Calculated properties

Compound & Symmetry & System & Functional & Remark & Result \\
\hline
Sc3Au4Zn2 intermetallic & I4/mmm & (110) facet & r²SCAN & - & electron work function 4.14 eV \\
kesterite Ag2ZnGeS4 & I-4 & - & r2SCAN with independent particles and HSE06's gap & - & spread in the absorption edge across light polarizations 0.20 eV; independent-particle electronic dielectric constant 6.02; photovoltaic efficiency limit for an absorber thickness of 30 nm 4.3 %; absorption coefficient at 589 nm 0.00 per μm \\
Ba4Zr3TiO12 (barium zirconium titanium oxide) & P4/mmm & Ba 3d core level, reference: barium, in space group 229 & r²SCAN & - & BE relative to the VBM 777.91 eV; core-level ΔE_b -2.59 eV; initial-state core-level shift -4.38 eV; final-state screening contribution to the chemical shift 1.79 eV \\
KCu2TaSe4 & Ama2 & - & r2SCAN+rVV10 & - & formation energy relative to the convex hull 0.0 meV/atom; E_coh per atom 4.37 eV per atom; crystallographic density D_x 5.44 g/cm^3; formation energy with SOC -0.830 eV per atom \\
Na4HgP2 (sodium mercury phosphide) & R-3m & phosphorus vacancy & r2SCAN+rVV10 with HSE06 band edges & - & number of unpaired spins in charge state +1 0.00; number of unpaired spins in charge state 0 1 \\
Zr2TiSn & P4/mmm & - & r²SCAN & - & crystallographic density D_x 6.956 g/cm^3; average nearest-neighbor distance 3.053 Å; mean bond length at the Ti site for 12-fold coordination 3.089 Å; mean bond length at the Zr site for 12-fold coordination 3.089 Å \\
VTi3CN3 & R3m & substitutional oxygen impurity at the nitrogen site (site 2 of 3), 1 out of 12 & r²SCAN & - & cell parameter a 2.983 Å; c lattice constant 29.33 Å; average distance from the dopant site to its 6 nearest neighbors 2.215 Å; volume change per atom 0.449 % \\
CuY3GeS7 & P6_3 & - & r²SCAN & - & static relative permittivity 15.2 \\
Ti2Pt2SnSi (titanium platinum tin silicide) & Pm & tin vacancy, 1b site (0.37, 0.5, 0.62) & r2SCAN with HSE06 band edges & further charges may be stable & (+1/+2) level relative to the valence band maximum 0.30 eV; (+1/+2) level's depth below the conduction band minimum 1.13 eV; (0/+1) level relative to the valence band maximum 0.61 eV; (0/+1) level's depth below the conduction band minimum 0.82 eV; (-1/0) level relative to the valence band maximum 0.76 eV; (-1/0) level's depth below the conduction band minimum 0.67 eV \\
β-indium(II) selenide & P6_3/mmc & +1.12% [11-20]/[1-100] shear strain & rev-vdW-DF2 & - & strain energy E_s 0.244 meV/atom; τ 0.233 GPa \\
ScNb5Ru6 & P2/m & - & r²SCAN & - & interband ε_2 at 0.5 eV 54; interband ε_2 at 0.75 eV 42; interband ε_2 at 1 eV 43; interband ε_2 at 1.25 eV 35; interband ε_2 at 1.5 eV 31; interband ε_2 at 2 eV 28 \\
Ca3ZnAl6O13 (calcium zinc aluminum oxide) & R3m & - & r²SCAN & - & magnetic moment per atom 0.00 μB/atom \\
YNiAl4Ge2 & R-3m & (0001) surface, ending in Al over Ni & r²SCAN & - & electron work function 4.66 eV \\
Al2GeO4F2 & Pnma & - & HSE & - & magnetic moment per atom 0.00 μB/atom \\
MgSiAsP & I2_12_12_1 & substitutional aluminum impurity at the silicon site & r2SCAN with HSE06 band edges & - & (-1/0) level relative to the valence band maximum 0.05 eV; (-1/0) level's depth below the conduction band minimum 1.84 eV \\
zinc-blende InP & F-43m & interstitial Cr & r2SCAN+rVV10 with HSE06 band edges & further charges may be stable & (+1/+2) level relative to the valence band maximum 0.23 eV; (+1/+2) level's depth below the conduction band minimum 1.18 eV \\
BaMgO2 (barium magnesium oxide) & P3_121 & - & G0W0 with the Bethe-Salpeter equation (from r2SCAN) & - & lowest zero-momentum exciton energy E_X (G0W0/BSE) 5.05 eV; computed excitonic binding energy entering the optical bandgap 0.51 eV \\
Pb4ZrTi3O12 & I4mm & Zr 3d core level, reference: zirconium, in space group 194 & r²SCAN & - & BE relative to the VBM 179.74 eV; core-level ΔE_b 0.94 eV; initial-state core-level shift -1.03 eV; final-state screening contribution to the chemical shift 1.97 eV \\
La4PtN2 (lanthanum platinum nitride) & Cmcm & - & r²SCAN & - & La-5d N(E_F) per eV per La atom 0.82; La-4f N(E_F) per eV per La atom 0.083; Pt-5d N(E_F) per eV per Pt atom 0.15; N-2p N(E_F) per eV per N atom 0.13 \\
Rb2CoMnBr6 (rubidium cobalt manganese bromide) & P-1 & - & r2SCAN+U+rVV10 & - & effective density of states in the valence band at 300 K 1e+20 cm⁻³; separation of the two highest valence bands in the VBM spin channel 0.01 eV; energy offset to the valence-band maximum of the other spin channel 0.08 eV \\
La2Ni15Al2 intermetallic & R-3m & - & r²SCAN & - & worst-axis resistivity scaling figure of merit ρ_0 × λ 19.5 ×10⁻¹⁶ Ω m²; transport spin polarisation 44 % \\
Y6AlS5 (yttrium aluminum sulfide) & C2/m & - & r²SCAN & - & DOS at the Fermi level 0.34 per eV per atom \\
MgAgAs-type SnAuSc & - & - & r²SCAN & - & computed E_g 0.23 eV \\
orthorhombic lanthanum gallium oxide & Pnma & - & vdW-DF2 & - & isotropic modulus of rigidity 66.9 GPa; Young's modulus of a randomly oriented polycrystal 172 GPa; isotropic Poisson ratio ν 0.286; elastic stiffness c11 187 GPa; elastic stiffness c12 91.3 GPa; elastic stiffness c13 84.6 GPa \\